Within r2SCAN, Cu3Bi2Cs3S6 [C2/m] is found to have a magnetic moment of 0.00 μB/formula unit.

GaAlMn6C2 [Fm-3m] was studied in AM05 (remark: another spin order may be lower), where its total magnetization per formula unit equals 8.14 μ_B.

Within r2SCAN+rVV10, TaTlF8 [Fmm2] is found to have a magnetic moment of 0.00 μB/formula unit.

V2Ba2Se2OF2 [I4/mmm] was studied in AM05 (remark: not the ground state), where its total spin moment equals 2.85 μB per formula unit.

Within r2SCAN, Ca3Hg [Pnma] (remark: the magnetic order is undecided) is found to have a magnetic moment of 0.0 μB per formula unit.

CaCu5-type Ni5La was studied in revTPSS, where its total magnetization per formula unit equals 1.56 μ_B.

Ir3Os3W [P63/m] was studied in r2SCAN, where its magnetic moment per formula unit equals 0.00 μB.

Within r2SCAN+rVV10, Zn2Pb3S4 [R-3m] is found to have a total magnetic moment of 0.00 μB/formula unit.